Ti16B31C (space group P-6m2, no. 187) was studied in r2SCAN, where its magnetic moment equals 0.00 μB/formula unit.
lithium tellurite (space group P-1, no. 2) was studied in r2SCAN, where its magnetic moment equals 0.00 μB/formula unit.
InFeF6 (space group P-1, no. 2) was studied in r2SCANh, where its magnetic moment equals 0.00 μB/formula unit.
Li2WO4·H2O (space group P2_1, no. 4) was studied in PBEsol, where its magnetic moment equals 0.00 μB/formula unit.
Within r2SCAN, VFe4Ni15 (space group P4/mmm, no. 123) is found to have a magnetic moment of 0.00 μB/formula unit.
FeCo2Ga (space group Fm-3m, no. 225) was studied in SCAN+rVV10, where its magnetic moment equals 5.06 μB/formula unit.
Within r2SCAN, Mn2Co3IrSi2 (space group P-4m2) is found to have a magnetic moment of 10.0 μB/formula unit.
Within r2SCAN, RbN (space group I41/amd) is found to have a magnetic moment of 0.00 μB/formula unit.
Within r2SCAN, NiFe (space group Fd-3m, no. 227) is found to have a magnetic moment of 3.59 μB/formula unit.
Li3BiZn2O6 (space group C2/m, no. 12) was studied in r2SCAN, where its magnetic moment equals 0.00 μB/formula unit.
Mg2CdO3 (space group P-3m1, no. 164) was studied in HSE06, where its magnetic moment equals 0.00 μB/formula unit.
Within PBEsol, TiCuSiAs (space group P4/nmm, no. 129) is found to have a magnetic moment of 0.00 μB/formula unit.
NaAl5Ti2O12 (space group Pbam, no. 55) was studied in HSE06, where its magnetic moment equals 0.00 μB/formula unit.
Within BEEF-vdW, Mn3Co4Ge (space group P4/mmm, no. 123) is found to have a magnetic moment of 13.15 μB/formula unit.
Within r2SCAN, ThIr2Si2 (space group P4/nmm, no. 129) is found to have a magnetic moment of 0.00 μB/formula unit.
Within HSE06, ZnCdNi4O8 (space group F-43m) (remark: another spin order may be lower) is found to have a magnetic moment of 4.00 μB/formula unit.
LaCeBr6 (space group P-6, no. 174) was studied in PBEsol, where its magnetic moment equals 1.00 μB/formula unit.
Within r2SCAN+rVV10, Bi2Pd2Pt7Te6 (space group R3m, no. 160) is found to have a magnetic moment of 0.00 μB/formula unit.
Within PBE+U, FeCo4O5 (space group P-1, no. 2) is found to have a magnetic moment of 0.00 μB/formula unit.
KPdCl2F (space group P4/mmm, no. 123) was studied in r2SCAN, where its magnetic moment equals 0.00 μB/formula unit.
Within r2SCAN+rVV10, Ag11GaMoAs3Se16 (space group Pm, no. 6) is found to have a magnetic moment of 0.00 μB/formula unit.
Within r2SCAN, Li6IrPt2 (space group R-3m) is found to have a magnetic moment of 0.00 μB/formula unit.
Within r2SCAN, Li2CaAs (space group R3m, no. 160) is found to have a magnetic moment of 0.00 μB/formula unit.
Within LDA, TiNbAl4 (space group F222, no. 22) is found to have a magnetic moment of 0.00 μB/formula unit.